First-principles data

## ordered K2MgSn0.5Ge0.5 (space group Amm2, orthorhombic)
r²SCAN results
electron effective mass along a: 0.13 m_0
electron effective mass m_e* along the b direction: 0.18 m_0
electron effective mass m_e* along the c direction: 0.36 m_0

## SrV6O11 (space group Cc, monoclinic)
r2SCAN+U results
effective mass of electrons at an angle of 21° to the normal of the (100) plane: 1.9 m_0
electron effective mass at 21° from the c axis: 5.7 m_0
electron effective mass m_e* along the b direction: 6.6 m_0

## Sn2GeTe3 (space group Pm, monoclinic)
r2SCAN+rVV10 results
electron effective mass at 2° from the c axis: 0.14 m_0
electron effective mass m_e* along the b direction: 0.21 m_0
effective mass of electrons at an angle of 2° to the normal of the (100) plane: 0.34 m_0

## Fr3GeS3 (space group C2/m)
r2SCAN+rVV10 results
electron effective mass m_e* along the b direction: 0.49 m_0
electron effective mass at 9° from the c axis: 0.61 m_0
effective mass of electrons at an angle of 9° to the normal of the (100) plane: 1.1 m_0

## NaAgZrSe3 (space group P2_1/m, monoclinic)
r²SCAN results
electron effective mass m_e* along the b direction: 0.41 m_0
electron m* at 4° relative to the a axis: 0.70 m_0
electron effective mass along a direction 4° from the reciprocal axis c*: 3.8 m_0

## K2TeBr2Cl4 (space group I4/m)
r2SCAN+rVV10 results
ab-plane effective electron mass: 1.2 m_0
electron effective mass m_e* along the c direction: 0.57 m_0

## Tl5LaSe4 (space group C2/m)
r2SCAN+rVV10 results
electron effective mass m_e* along the b direction: 0.24 m_0
electron effective mass along a direction 19° from the reciprocal axis c*: 0.25 m_0
electron m* at 19° relative to the a axis: 0.66 m_0

## Ca2YOsO6 (space group P2_1/c, monoclinic)
r²SCAN results
electron effective mass m_e* along the b direction: 0.65 m_0
electron effective mass along a: 1.0 m_0